First-principles data

formula  symmetry  method  DFT-RPBE adsorption energy E_ads of C [eV]
(1 0 0) MgCdSn2As4 surface  I-4  RPBE  3.57
(3 0 1) Pt8Ge surface  I4/mmm  RPBE  2.01